Formula; Symmetry; Theory; Remark; Total magnetic moment [μB per formula unit]
KY(SeO3)2; Pnma, #62; r2SCAN; -; 0.00
Ti2NbSn; Fm-3m, #225; r2SCAN; the magnetic order is undecided; 0.00
LiPtInGa; F-43m; r2SCAN; -; 0.00
Ca2CoIrO6; P21/c, #14; HSE06; -; 0.00
Li2PdO3; C2/m, #12; PBE; -; 0.00
TiV2Si6; C222; r2SCAN; -; 0.00
Nb2CuZn2Al; C2/m; r2SCAN; -; 0.00
Mg4MnSe4Te; I-4, #82; LDA; another spin order may be lower; 5.0